DFT results

Within r2SCAN meta-GGA, Sc2Ti4Al3C3 (C2/c) is found to have an E_hull of 17 meV/atom, a cohesive energy (E_coh) of 5.80 eV atom⁻¹, a D(E_F) of 0.38 per eV per atom, an unenhanced Sommerfeld coefficient γ of 10.6 mJ/(mol K²) and a crystal density of 3.74 g/cm³.
Within r2SCAN meta-GGA, Ta₂Co₃Ga (P6₃/mmc) is found to have an E_hull of 103 meV/atom, a cohesive energy (E_coh) of 5.70 eV atom⁻¹, a D(E_F) of 0.71 per eV per atom, an unenhanced Sommerfeld coefficient γ of 10.08 mJ/(mol K²), a crystal density of 12.4 g/cm³ and a ΔH_f (incl. SOC) of -0.214 eV atom⁻¹.
Within r2SCAN+rVV10, amorphous Hf58Si25Nb17 oxide (remark: a learned potential made the glass) is found to have a lattice vibrational entropy at room temperature of 2.26 k_B per atom and a zero-point energy (ZPE) of 77.3 meV/atom.
Within r2SCAN meta-GGA, Ag2TeSe3 (Immm) is found to have an E_hull of 14 meV/atom, a cohesive energy (E_coh) of 2.67 eV atom⁻¹, a D(E_F) of 0.26 per eV per atom, an unenhanced Sommerfeld coefficient γ of 3.72 mJ/(mol K²), a crystal density of 7.06 g/cm³ and a ΔH_f (incl. SOC) of -0.064 eV atom⁻¹.
Within r2SCAN+rVV10, Tl₅Ca₃Br₁₂ (P-62m) is found to have an E_hull of 30 meV/atom, a cohesive energy (E_coh) of 3.33 eV atom⁻¹, a D(E_F) of 0.34 per eV per atom, an unenhanced Sommerfeld coefficient γ of 16.2 mJ/(mol K²), a crystal density of 5.41 g/cm³ and a ΔH_f (incl. SOC) of -1.472 eV atom⁻¹.
Within r2SCAN meta-GGA, Mn₂RhZn (F-43m) is found to have an E_hull of 30 meV/atom, a cohesive energy (E_coh) of 3.66 eV atom⁻¹, a D(E_F) of 0.45 per eV per atom, an unenhanced Sommerfeld coefficient γ of 4.28 mJ/(mol K²) and a crystal density of 8.32 g/cm³.
NiCuPb2 (P-3m1) (on the lattice of NiCuSb2) was studied in PBEsol+DMFT, where its electronic specific-heat coefficient γ equals 4.596 mJ/(mol K²).
Ca₃ZrO₅ (C2/m) was studied in PET-MAD, harmonic, at constant volume, on a structure that the potential relaxed and DFT didn't, where its harmonic vibrational heat capacity at T = 298 K using a machine-learning force field (MLFF) equals 181.8 J/(mol K).